Computed values

Q: What does DFT (r2SCAN) give for Ba2Pt4InAs3 in P-4m2?
A: The DOS(EF) is 0.58 per eV per atom.

Q: What does DFT (r2SCAN) give for CaIn in Pm-3m?
A: The average Ca Bader charge is 1.31 e and the average In Bader charge is -1.31 e.

Q: What does DFT (r2SCAN) give for NaNbS2 in P-6m2?
A: The electron band mass is 0.57 m0.

Task: estimate the DFT (r2SCAN) result for Zr3Cu4Zn4 in C2/m.
Answer: nearest-neighbour Cu–Cu distance 2.40 Å, minimum copper–zinc bond distance d_min 2.43 Å, minimum zirconium–copper bond distance d_min 2.73 Å and minimum zirconium–zinc bond distance d_min 2.86 Å

Task: estimate the r²SCAN with spin–orbit coupling result for valence-band holes in Cr2ZrO8 in P-3m1.
Answer: Seebeck coefficient S at T = 900 K and doping concentration 1e+18 cm⁻³ 882 μV K⁻¹, Seebeck coefficient S at T = 900 K and doping concentration 1e+19 cm⁻³ 684 μV K⁻¹, Seebeck coefficient S at T = 900 K and doping concentration 1e+20 cm⁻³ 485 μV K⁻¹ and Seebeck coefficient S at T = 900 K and doping concentration 1e+21 cm⁻³ 287 μV K⁻¹

Q: What does DFT (r2SCAN) give for V3B2 deposited on ZnO(0001)?
A: The areal energy density of the interface is -0.73 J/m2.

Q: What does rSCAN give for irarsite (IrAsS) in P2_13 (remark: doubtful: it includes the strain energy of another functional's geometry)?
A: The formation energy is -0.7 eV per atom.

Q: What does r²SCAN+U+rVV10 and HSE06 give for Mn4SiO4(TeO3)Cl2 in P2_1/m?
A: The static k value is 12.